First-principles data

Ag5PdAl9 (R3) was studied in PET-MAD-S 1.6 (machine-learned potential), where its unit-cell volume (hexagonal axes) equals 781.7 Å³ and its number of formula units Z equals 3.
La2TeI2 (R-3m) was studied in r2SCAN+D4, where its conventional cell volume (hexagonal axes) equals 589.1 Å³ and its number of atoms in the cell equals 15.